HgGaAlSe3Te [P1] by PBEsol → conventional cell volume 189.0 Å³, number of formula units Z 1
Sr3Ca3Ga4As8 [C2] by HISS → unit cell volume 922.3 Å³, number of atoms in the cell 36, volume per atom 25.62 Å³
Cu3AlNi2O6 [C2/m] by PBEsol (remark: doubtful: it relaxed to a cell whose proportions differ from the given one's by over 8%) → cell volume V (24 atoms) 240.6 Å³
HfPtS4 [C2/m] by rev-vdW-DF2 → unit-cell volume 505.1 Å³, number of atoms in the cell 24, volume per atom 21.05 Å³